Simulation summary

When RbAuH₂ (space group I4/mcm) is calculated with r2SCAN+rVV10, the volume per atom is 18.6 Å³/atom.
When Al substituting for Zn (site 2 of 3) in CdZn3O4 (space group P3m1) (16.7% Al) is calculated with PBE+D3, the calculated energy of the lowest unoccupied state relative to the highest occupied state is 0.000 eV.
When Cd5Te4I2 (space group P-4m2) is calculated with optB86b-vdW, the area-normalized exfoliation energy is 15.0 meV/Å².
We ran r2SCAN, for the best-conducting or the mean polarisation on MgAuAl (space group F4̄3m) and found that its lowest plasmon energy for the electric field along the most conductive direction or averaged over directions is 2.98 eV.